DFT results

r2SCAN+rVV10 with HSE06 band edges predicts that trigonal CaMg2Bi2(01-11) on a tetragonal InGaSb2(001) [zincblende (100)] substrate, coincidence cell 2 has an E_v(CaMg2Bi2) - E_v(InGaSb2) of 0.254 eV and an E_c(CaMg2Bi2) - E_c(InGaSb2) of 0.712 eV. r2SCAN+rVV10 with HSE06 band edges gives orthorhombic perovskite gadolinium orthogallate (100) on a cubic cadmium selenide (110) substrate (remark: 4f levels left out) an E_v(GdGaO3) - E_v(CdSe) of -2.35 eV and an E_c(GdGaO3) - E_c(CdSe) of 2.09 eV. r2SCAN+rVV10 with HSE06 band edges gives orthorhombic magnesium tetraboride (100) on a rhombohedral molybdenum disulfide (0001) substrate an E_v(MgB4) - E_v(MoS2) of 1.56 eV and an E_c(MgB4) - E_c(MoS2) of 0.820 eV. r2SCAN+rVV10 with HSE06 band edges predicts that orthorhombic antimony selenide (101) on a tetragonal Ba2ZrO4(001) substrate has an E_v(Sb2Se3) - E_v(Ba2ZrO4) of -0.10 eV and an E_c(Sb2Se3) - E_c(Ba2ZrO4) of -3.37 eV.